With r2SCAN+rVV10, we obtain for TiWZr2Te8 in C2/m, #12 (ε_biax = -4.5% in the (100) plane) a distance from zirconium to the furthest atom in its first coordination sphere of 2.868 Å and a lattice strain Δd/d0 of the (100) planes of 3.853 %.